DFT results

compound  space group  functional  remark  result
Hf2Zr2Co2In5  P2/m  r2SCAN  -  C46 2.0 GPa
Ca₂O₈P₂Pd  C2/m, monoclinic  r2SCAN  elastically unstable  C46 15.9 GPa
Sr3V2O6  P-1  r2SCAN+U  -  C24 -4.3 GPa; C25 11.4 GPa; C26 3.6 GPa; C34 2.2 GPa; C35 7.3 GPa; C36 15.0 GPa
AgLa₂N  Cmcm, orthorhombic  r2SCAN  -  C44 26.3 GPa; C55 38.9 GPa; C66 25.6 GPa
SrMg3SiN4  I41/a  r2SCAN  -  C16 -8.0 GPa
CrNiSe₄  C2/m, monoclinic  r2SCAN+rVV10  -  C44 16.8 GPa; C55 11.9 GPa; C66 24.7 GPa; C15 -5.5 GPa; C25 -8.5 GPa; C35 -17.9 GPa
Co2SnGe  P21/c  r2SCAN  -  C46 -1.4 GPa
Y2Pd2Cu3  C2/m  r2SCAN  -  C44 54.2 GPa; C55 29.3 GPa; C66 31.1 GPa; C15 -12.7 GPa; C25 -2.3 GPa; C35 4.3 GPa
Cu3HfSe4  P-43m  r2SCAN  -  C11 66.3 GPa; C12 16.1 GPa; C44 13.1 GPa
potassium sulfamate (KNH₂SO₃)  Pbcm, orthorhombic  r2SCAN  -  C11 42.1 GPa; C12 12.0 GPa; C13 20.6 GPa; C22 46.8 GPa; C23 13.4 GPa; C33 50.5 GPa
LaMg2Ni3  P6/mmm  r2SCAN  -  C11 156 GPa; C12 64.6 GPa; C13 43.2 GPa; C33 130 GPa; C44 33.7 GPa
GePSc₄Te₂  P2/m, monoclinic  r2SCAN  -  C11 146 GPa; C12 40.1 GPa; C13 49.3 GPa; C22 146 GPa; C23 50.0 GPa; C33 133 GPa
cesium hydroxide (CsOH)  Pnma, orthorhombic  r2SCAN  -  C44 7.3 GPa; C55 13.8 GPa; C66 16.2 GPa
CoSi₂Zr₆  P-62m, hexagonal  r2SCAN  -  C11 205 GPa; C12 68.3 GPa; C13 109 GPa; C33 154 GPa; C44 68.4 GPa
GaMgPd₄Sc₂  P4/mmm, tetragonal  r2SCAN  -  C11 188 GPa; C12 77.6 GPa; C13 112 GPa; C33 149 GPa; C44 49.9 GPa; C66 18.2 GPa
Pd₅Si  C2/m, monoclinic  r2SCAN  -  C46 8.7 GPa